DFT results

crystal  space group  functional  volume-normalised absorption cross-section of a small spherical particle in water over 400–700 nm [μm²/μm³]  volume-normalised absorption cross-section of a small spherical particle in water over 700–1350 nm [μm²/μm³]
LaCuAl  Pnma  DFT-r2SCAN  15  4.9
LaMgCu  P-62m  DFT-r2SCAN  24  4.7